First-principles data

1. chalcopyrite AgInS2: DFT-r2SCAN frequency of the strongest IR mode 273 cm-1, IIR of the strongest band 382 km/mol, combined IR intensity of all vibrational modes 1061 km/mol, ωLO,max 344 cm-1
2. MgFe2O4 (Cmcm, No. 63): r2SCAN+U and HSE06 frequency of the strongest IR mode 289 cm-1, IIR of the strongest band 2345 km/mol, combined IR intensity of all vibrational modes 6698 km/mol, ωLO,max 710 cm-1
3. HfTiO4 (P1, No. 1): DFT-r2SCAN frequency of the strongest IR mode 387 cm-1, IIR of the strongest band 989 km/mol, combined IR intensity of all vibrational modes 9720 km/mol, ωLO,max 810 cm-1
4. Pb9(ClO4)2F16 (R-3, No. 148): r2SCAN+rVV10 and r2SCAN frequency of the strongest IR mode 1098 cm-1, IIR of the strongest band 2926 km/mol, combined IR intensity of all vibrational modes 13671 km/mol, ωLO,max 1140 cm-1
5. Rh2S3 (Pbcn): DFT-r2SCAN frequency of the strongest IR mode 400 cm-1, IIR of the strongest band 123 km/mol, combined IR intensity of all vibrational modes 532 km/mol, ωLO,max 417 cm-1
6. Ca2ScNbO6 (P2_1/c, No. 14): DFT-r2SCAN frequency of the strongest IR mode 229 cm-1, IIR of the strongest band 1666 km/mol, combined IR intensity of all vibrational modes 13812 km/mol, ωLO,max 751 cm-1
7. BaMgO2 (P4/nmm, No. 129): DFT-r2SCAN frequency of the strongest IR mode 439 cm-1, IIR of the strongest band 868 km/mol, combined IR intensity of all vibrational modes 2533 km/mol, ωLO,max 582 cm-1
8. Cu2In2SiS6 (Cc, No. 9): DFT-r2SCAN frequency of the strongest IR mode 541 cm-1, IIR of the strongest band 413 km/mol, combined IR intensity of all vibrational modes 3220 km/mol, ωLO,max 587 cm-1
9. Cu2ZnHfS4 (I-42m, No. 121): DFT-r2SCAN frequency of the strongest IR mode 344 cm-1, IIR of the strongest band 767 km/mol, combined IR intensity of all vibrational modes 1840 km/mol, ωLO,max 377 cm-1
10. β-FeP4 (C2/c, No. 15): DFT-r2SCAN frequency of the strongest IR mode 374 cm-1, IIR of the strongest band 542 km/mol, combined IR intensity of all vibrational modes 1816 km/mol, ωLO,max 534 cm-1
11. YMoN3 (P2_1/m, No. 11): DFT-r2SCAN frequency of the strongest IR mode 308 cm-1, IIR of the strongest band 1967 km/mol, combined IR intensity of all vibrational modes 10136 km/mol, ωLO,max 998 cm-1
12. Sr2B2O5 (P21/c): DFT-r2SCAN frequency of the strongest IR mode 1379 cm-1, IIR of the strongest band 1834 km/mol, combined IR intensity of all vibrational modes 6526 km/mol, ωLO,max 1491 cm-1